Simulation summary

We ran DFT-r2SCAN on Ca2Pt4Si3Sb [#115] and found that its unscreened plasma frequency is 4.66 eV, its rms band velocity at the Fermi level is 6.35 ×10⁵ m/s, its λ × ρ_0 is 14.9 ×10⁻¹⁶ Ω m², its plasma frequency along the direction where it is lowest is 1.75 eV, its largest principal plasma frequency is 5.57 eV and its product of bulk resistivity and mean free path (ρ_0λ) along the optimal axis is 10.4 ×10⁻¹⁶ Ω m².